Calculated properties

r2SCAN meta-GGA run on InNi2Y2 (110) (space group P4/mbm), Y termination above 2 In finished: work function = 3.4 eV
r2SCAN meta-GGA run on hcp Fe (space group P63/mmc), no spin finished: density = 9.40 g/cm³, cohesive energy = 4.01 eV/atom, states at Fermi level = 1.136 per eV per atom [lab value: Fe (Im-3m): density 7.874 g/cm³ (at STP); Fe (bcc, Im-3m): cohesive energy 4.28 eV per atom (extrapolated to 0 K)]
r2SCAN meta-GGA run on Eu2O5Ti (space group Pnma) finished: mean on site force constant (Eu) = 204 N/m, mean on site force constant (Ti) = 453 N/m, mean on site force constant (O) = 178 N/m
r2SCAN meta-GGA run on AlB2-type B2V finished: absorption of a small sphere in water (400 to 700 nm) = 17 μm²/μm³, absorption of a small sphere in water (700 to 1350 nm) = 3.6 μm²/μm³
r2SCAN meta-GGA run on Al5MnY (space group P4/mmm) finished: net moment = 0.0 μB per atom
r2SCAN meta-GGA run on ordered Mn2Ga0.5Al2.5 (space group C2/m) finished: net moment = 1.1 μB per atom
r2SCAN meta-GGA run on Mg5In4Al (space group P4/mmm) finished: plasma frequency = 8.82 eV, rms Fermi velocity = 13.2 ×10⁵ m/s, resistivity times mean free path = 8.79 ×10⁻¹⁶ Ω m², lowest plasma frequency = 8.78 eV, highest plasma frequency = 8.91 eV, resistivity times mean free path along best axis = 8.60 ×10⁻¹⁶ Ω m²
r2SCAN meta-GGA run on Al8HfIr16Sc7 (space group Fm-3m) finished: density = 13.10 g/cm³, energy above competing phases = 7 meV/atom, cohesive energy = 6.62 eV/atom, states at Fermi level = 0.20 per eV per atom
DFT (PBEsol) run on ordered MgAl0.5In1.5Se4 (space group R-3m) finished: bulk modulus = 59 GPa
r2SCAN meta-GGA run on BeK2O2 (space group P21/c) finished: field gradient Vzz (Be) = 1.23 ×10²¹ V/m², field gradient's asymmetry (Be) = 0.52, quadrupole coupling size (Be) = 1.57 MHz, highest NQR line (Be) = 0.818 MHz
HSE06+BSE run on LuVO4 (space group P2/c) (remark: doubtful) finished: binding energy of the lowest direct exciton = 0.773 eV, refractive index at 589 nm with excitons = 2.479
r²SCAN+rVV10 run on indium(101)/tungsten disulfide (0001) finished: shortest distance across = 3.14 Å, interface dipole = -0.435 eV